First-principles data

Calculations on MnFe2TeSe3 [P1] with r2SCAN meta-GGA yield a unit-cell volume of 183.0 Å³ and a number of formula units Z of 1.

Calculations on Pb3MgSe4 [R-3m] with PET-MAD-S 1.6 (machine-learned potential) yield a unit-cell volume (hexagonal axes) of 652.9 Å³, a number of formula units Z of 3 and a volume per atom of 27.21 Å³.